First-principles data

Within PBE, AgIn3Mg3Pd2 in P-62m is found to have a formation energy from the elements of -0.4 eV atom⁻¹.

cubic double perovskite strontium nickel tungstate was studied in PBEsol, where its formation energy from the elements equals -2.4 eV atom⁻¹.

Within r2SCAN, half-Heusler MnNiSb in F-43m is found to have a formation energy from the elements of -0.4 eV atom⁻¹.

Within r2SCAN, rubidium fluoride (RbF) in P63/mmc is found to have a formation energy from the elements of -2.9 eV atom⁻¹. When RbF (Fm-3m) is measured, the formation enthalpy is -133 kcal/mol (298 K).